Computed values

With Boltzmann equation in r2SCAN+rVV10, we obtain for TlIn5S7 (P21/m) a share of the lattice thermal conductivity that is tunnelling between modes at 300 K by the Boltzmann equation in r2SCAN of 28.59 %, a ratio of the best direction's lattice thermal conductivity to the worst's at 300 K by the Boltzmann equation in r2SCAN of 2.44, a lattice thermal conductivity in its worst direction at 300 K by the Boltzmann equation in r2SCAN of 0.58 W/(m K), a mean width of the phonons, as a share of their frequency, at 300 K by the Boltzmann equation in r2SCAN of 4.34 % and a mean lattice thermal conductivity at 300 K by the Boltzmann equation in r2SCAN of 0.90 W/(m K).
Calculations on MgZnSeS (P3m1) with Boltzmann equation in r2SCAN+rVV10 yield a share of the lattice thermal conductivity that is tunnelling between modes at 300 K by the Boltzmann equation in r2SCAN of 0.44 %, a ratio of the best direction's lattice thermal conductivity to the worst's at 300 K by the Boltzmann equation in r2SCAN of 1.39, a lattice thermal conductivity in its worst direction at 300 K by the Boltzmann equation in r2SCAN of 13.60 W/(m K), a mean width of the phonons, as a share of their frequency, at 300 K by the Boltzmann equation in r2SCAN of 1.02 % and a mean lattice thermal conductivity at 300 K by the Boltzmann equation in r2SCAN of 17.10 W/(m K).